Calculated properties

With r2SCAN+U shifted to the HSE06 gap, we obtain for Rb4Mg3MnF12 in Im-3m, no. 229 a n(0) of 1.47, an electronic contribution to the dielectric constant of 2.16, a real part of the complex refractive index at 589 nm of 1.48, an Abbe number Vd of 110, a direct absorption onset at α = 1 μm⁻¹ of 8.68 eV and a computed excess of the optical onset over the energy gap of 2.31 eV.
Calculations on Ba2Y(BO3)2Cl in P21/m, no. 11 with r2SCAN shifted to the HSE06 gap yield a n(0) of 1.74, an electronic contribution to the dielectric constant of 3.04, a real part of the complex refractive index at 589 nm of 1.76, a long-wavelength birefringence of 0.065, a birefringence Δn at 589 nm of 0.068 and an Abbe number Vd of 55.
Calculations on Na3CeY2O6 in C2/m, no. 12 with r2SCAN+U shifted to the HSE06 gap yield a n(0) of 1.82, an electronic contribution to the dielectric constant of 3.30, a real part of the complex refractive index at 589 nm of 1.85, a long-wavelength birefringence of 0.099, a birefringence Δn at 589 nm of 0.109 and an Abbe number Vd of 32.
Calculations on Ba2HIO6 in Cm, no. 8 with r2SCAN shifted to the HSE06 gap yield a n(0) of 1.82, an electronic contribution to the dielectric constant of 3.31, a real part of the complex refractive index at 589 nm of 1.85, a long-wavelength birefringence of 0.030, a birefringence Δn at 589 nm of 0.032 and an Abbe number Vd of 46.
Calculations on C6H8Br2Cl4N4Pd in C2/c, no. 15 with r2SCAN+rVV10 shifted to the HSE06 gap yield a n(0) of 1.76, an electronic contribution to the dielectric constant of 3.11, a real part of the complex refractive index at 589 nm of 1.80, a long-wavelength birefringence of 0.219, a birefringence Δn at 589 nm of 0.246 and an Abbe number Vd of 27.
Calculations on SnNb3(PO4)6 in R3, no. 146 with r2SCAN shifted to the HSE06 gap yield a n(0) of 2.09, an electronic contribution to the dielectric constant of 4.38, a real part of the complex refractive index at 589 nm of 1.56, a long-wavelength birefringence of 0.274, a birefringence Δn at 589 nm of 0.345 and a direct absorption onset at α = 1 μm⁻¹ of 1.06 eV.
Calculations on LiCa2LaTe4 in P2/m with r2SCAN+rVV10 shifted to the HSE06 gap yield a n(0) of 2.59, an electronic contribution to the dielectric constant of 6.70, a real part of the complex refractive index at 589 nm of 2.89, a long-wavelength birefringence of 0.069, a birefringence Δn at 589 nm of 0.082 and a direct absorption onset at α = 1 μm⁻¹ of 2.54 eV.
With r2SCAN shifted to the HSE06 gap, we obtain for BaZn2V2O8 in R-3, no. 148 a n(0) of 2.04, an electronic contribution to the dielectric constant of 4.16, a real part of the complex refractive index at 589 nm of 2.09, a long-wavelength birefringence of 0.024, a birefringence Δn at 589 nm of 0.023 and an Abbe number Vd of 28.